First-principles data

With DFT-r2SCAN, we obtain for Au2 In5 Sc4 in P2/m an avg. Bader vol. (Sc) of 12.2 Å3, an avg. Bader vol. (Au) of 25.9 Å3 and an avg. Bader vol. (In) of 28.1 Å3.

With DFT-r2SCAN, we obtain for SrCuAu2 in R-3m a 3d orbital population per Cu atom (occupied states) of 9.8, a mean energy of the filled copper 3d states measured from the Fermi level of -2.41 eV, a 5d orbital population per Au atom (occupied states) of 9.8 and a mean energy of the filled gold 5d states measured from the Fermi level of -4.65 eV.

With DFT-r2SCAN, we obtain for F5 Ge4 O29 Y14 in P1 an E_above_hull of 108 meV per atom, an atomization energy per atom of 6.33 eV per atom and a crystallographic density D_x of 4.79 g/cm³.

With DFT-r2SCAN, we obtain for Ba2 O5 Sb2 in P21/c a phonon free energy at 50 K of 45 meV per atom, a phonon free energy at 100 K of 41 meV per atom, a phonon free energy at 200 K of 24 meV per atom, a phonon free energy at 298 K of -2 meV per atom, a phonon free energy at 600 K of -123 meV per atom and a phonon free energy at 1000 K of -341 meV per atom.

Calculations on Mo15 W1 in Pm-3m with DFT-r2SCAN yield a K_0 of 276 GPa.

With DFT-r2SCAN, we obtain for SrLaAgIn in F-43m a reflectivity at 450 nm of 50 %, a reflectivity at 550 nm of 65 %, a reflectivity at 633 nm of 56 % and a reflectivity at 650 nm of 56 %.

Calculations on PbHf0.25Sn0.75O3/SrHfO3 on PbHf0.25Sn0.75O3(001) with a dielectric-dependent hybrid+SOC (remark: this method failed a lab check: barrier for electrons) yield an electron barrier from PbHf0.25Sn0.75O3 into SrHfO3 of 1.63 eV.

Calculations on Ba3 Hf2 O5 S2 in I4/mmm with DFT-r2SCAN yield a m_e* in the ab plane of 0.71 m_e and an electron effective mass m_e* along the c direction of 0.88 m_e.

Calculations on Al3 Mn1 Pt4 Y2 in P-4m2 with DFT-r2SCAN yield a N(E_F) with SOC of 0.48 per eV per atom and an atomisation energy per atom including spin-orbit effects of 5.38 eV per atom.

With DFT-HSE06, we obtain for Cl5 Hg2 Nb1 in I4mm a calculated band-gap energy of 0.00 eV.

With DSH, we obtain for CsNaCdSe2 in I-4m2 a calculated band-gap energy of 2.81 eV.

With DFT-HSE06, we obtain for F4 Sb1 Tl1 in P21/c a calculated minimum direct energy gap of 5.25 eV, a calculated energy gap including spin-orbit interaction of 4.98 eV and a calculated smallest direct gap including spin–orbit coupling (SOC) of 5.05 eV.

Calculations on Cr1 P1 Pd4 Pt1 in P4/mmm with DFT-r2SCAN yield a bulk resistivity times mean free path along the axis where the product is largest of 18.9 ×10⁻¹⁶ Ω m² and a transport spin polarization P_t of 18 %.

With DFT-r2SCAN, we obtain for O4 Pb1 Rb4 in P-1 a d_NN(Pb–O) of 2.08 Å and a d_NN(Rb–O) of 2.74 Å.

Calculations on F6 Ni1 P1 Rb1 in P3 with DFT-HSE06 yield a lowest zone-center optical phonon frequency (negative if imaginary) of 42.73 cm⁻¹.

Calculations on the 193Ir Mössbauer spectrum of Ti2CoIr2CuAl2 in P-4m2 with DFT-r2SCAN yield an average isomer shift relative to Ir metal of 1.38 mm/s.